| compound | space group | system | method | remark | surface ionization potential [eV] |
|---|---|---|---|---|---|
| CdZn2F6 | P42/mnm | (110) surface | r²SCAN | - | 8.25 |
| (311)-oriented half-Heusler ErPtSb surface | - | terminated by half a plane of Er, with Sb beneath, from the bulk band edges | r²SCAN | 4f levels left out | 3.18 |
| (11-20)-oriented Cd1 Mg1 Se3 Zn1 surface | No. 156 | film thickness 8.3 Å | HSE | - | 6.46 |
| (10-10)-oriented Na2 Se2 surface | No. 194 | - | r²SCAN | - | 3.60 |
| (110)-oriented Al1 O4 P1 surface | No. 62 | - | r²SCAN | - | 7.78 |
| (100)-oriented Mo1 O4 Ta1 surface | No. 109 | - | r2SCAN+U | - | 5.85 |
| (0001)-oriented B6 Ba2 Mg1 O12 surface | No. 148 | Ba-terminated, with B3O6 beneath, from the bulk band edges | HSE | - | 6.39 |
| BaZrF6 | Cmme | (110) surface, ending in 2 F over F, from the bulk band edges | HSE | - | 10.19 |
| (201)-oriented Au1 Ba1 F1 Se1 surface | No. 67 | Ba-terminated, with Se beneath, from the bulk band edges | HSE | - | 4.12 |
| Ba2CaF6 | Immm | (001) surface, ending in Ba over 2 F, from the bulk band edges | HSE | - | 7.42 |
| (100)-oriented B1 YN surface | - | YN-terminated, with YN beneath, from the bulk band edges | HSE | - | 3.74 |
| (010)-oriented Bi4 Mg1 O8 surface | No. 2 | terminated by half a plane of Bi, with O beneath, from the bulk band edges | HSE | - | 5.30 |
| (010)-oriented As2 Cd1 Sr2 surface | No. 36 | Sr-terminated, with As and Cd beneath, from the bulk band edges | r2SCAN+rVV10 | - | 3.24 |
| Cs2AgCl3 | Pnma | (001) surface, ending in Cs over Cl, from the bulk band edges | HSE | - | 5.30 |
| (001)-oriented Cu1 O8 P2 Sr2 surface | No. 12 | film thickness 12.6 Å | HISS | not the ground state | 7.82 |
| (110)-oriented C1 Gd2 O5 surface | No. 63 | - | r²SCAN | - | 6.51 |